Task: estimate the r²SCAN+rVV10 result for BiInS2 (R-3m).
Answer: states at the Fermi level per eV per atom of its element (Bi 6s) 0.002, states at the Fermi level per eV per atom of its element (Bi 6p) 0.010, states at the Fermi level per eV per atom of its element (In 5s) 0.009, states at the Fermi level per eV per atom of its element (In 5p) 0.006 and states at the Fermi level per eV per atom of its element (S 3p) 0.006

Task: estimate the r2SCAN result for Sc2Pd3In5 (Cmc21).
Answer: states at the Fermi level per eV per atom of its element (Sc 3d) 0.93, states at the Fermi level per eV per atom of its element (Pd 4d) 0.18, states at the Fermi level per eV per atom of its element (In 5s) 0.057 and states at the Fermi level per eV per atom of its element (In 5p) 0.38

Q: What does r2SCAN give for Ti5Ru4Cu (P4/mmm)?
A: The states at the Fermi level per eV per atom of its element (Ti 3d) is 0.66, the states at the Fermi level per eV per atom of its element (Ru 4d) is 0.17 and the states at the Fermi level per eV per atom of its element (Cu 3d) is 0.29.

Q: What does r2SCAN give for La5MgIn3 (P63/mcm)?
A: The states at the Fermi level per eV per atom of its element (La 5d) is 0.91, the states at the Fermi level per eV per atom of its element (La 4f) is 0.091, the states at the Fermi level per eV per atom of its element (In 5s) is 0.017 and the states at the Fermi level per eV per atom of its element (In 5p) is 0.35.

Task: estimate the r2SCAN result for Sr3CaAu4 (Im-3m).
Answer: states at the Fermi level per eV per atom of its element (Sr 4d) 0.84, states at the Fermi level per eV per atom of its element (Ca 3d) 0.68 and states at the Fermi level per eV per atom of its element (Au 5d) 0.048

Q: What does r²SCAN+rVV10 give for Y4BiS2 (Cmcm)?
A: The states at the Fermi level per eV per atom of its element (Y 4d) is 0.47, the states at the Fermi level per eV per atom of its element (Bi 6s) is 0.003, the states at the Fermi level per eV per atom of its element (Bi 6p) is 0.040 and the states at the Fermi level per eV per atom of its element (S 3p) is 0.035.

Q: What does r2SCAN give for La2IrPd3Sb4 (P-4m2)?
A: The states at the Fermi level per eV per atom of its element (La 5d) is 0.53, the states at the Fermi level per eV per atom of its element (La 4f) is 0.088, the states at the Fermi level per eV per atom of its element (Ir 5d) is 0.97, the states at the Fermi level per eV per atom of its element (Pd 4d) is 0.20, the states at the Fermi level per eV per atom of its element (Sb 5s) is 0.039 and the states at the Fermi level per eV per atom of its element (Sb 5p) is 0.29.

Task: estimate the r2SCAN result for RhUS3 (Pnma).
Answer: states at the Fermi level per eV per atom of its element (Rh 4d) 0.69, states at the Fermi level per eV per atom of its element (U 6d) 0.087, states at the Fermi level per eV per atom of its element (U 5f) 0.77 and states at the Fermi level per eV per atom of its element (S 3p) 0.16